Calculated properties

r²SCAN+rVV10 and HSE06 predicts that SrMn2Sb2 [P-3m1] has a strongest infrared line of 179 cm-1, a strongest infrared line's intensity of 349 km/mol, a total infrared intensity of 705 km/mol and a highest polar longitudinal frequency of 220 cm-1.
r²SCAN+U+rVV10 and HSE06 predicts that CoMn2O6 [C2/m] has a strongest infrared line of 500 cm-1, a strongest infrared line's intensity of 3039 km/mol, a total infrared intensity of 8665 km/mol and a highest polar longitudinal frequency of 724 cm-1.
DFT-r2SCAN gives LaSiO3F [P-62c] a strongest infrared line of 1032 cm-1, a strongest infrared line's intensity of 1082 km/mol, a total infrared intensity of 4135 km/mol and a highest polar longitudinal frequency of 1142 cm-1.
DFT-r2SCAN gives Bi4V2O11 [Cm] a strongest infrared line of 816 cm-1, a strongest infrared line's intensity of 3246 km/mol, a total infrared intensity of 20619 km/mol and a highest polar longitudinal frequency of 959 cm-1.
DFT-r2SCAN predicts that La3AuSnS7 [P63] has a strongest infrared line of 182 cm-1, a strongest infrared line's intensity of 1491 km/mol, a total infrared intensity of 5038 km/mol and a highest polar longitudinal frequency of 396 cm-1.
r²SCAN+rVV10 and r²SCAN gives Sr2CaAs2 [Ibam] a strongest infrared line of 141 cm-1, a strongest infrared line's intensity of 281 km/mol, a total infrared intensity of 1281 km/mol and a highest polar longitudinal frequency of 262 cm-1.
DFT-r2SCAN predicts that YCu2InO4 [P-3m1] has a strongest infrared line of 351 cm-1, a strongest infrared line's intensity of 2469 km/mol, a total infrared intensity of 4026 km/mol and a highest polar longitudinal frequency of 725 cm-1.
DFT-r2SCAN gives LiMgVO4 [Cmcm] a strongest infrared line of 862 cm-1, a strongest infrared line's intensity of 954 km/mol, a total infrared intensity of 4737 km/mol and a highest polar longitudinal frequency of 985 cm-1.
DFT-r2SCAN gives Y(HCO2)3 [R3m] a strongest infrared line of 1601 cm-1, a strongest infrared line's intensity of 3799 km/mol, a total infrared intensity of 7238 km/mol and a highest polar longitudinal frequency of 3068 cm-1.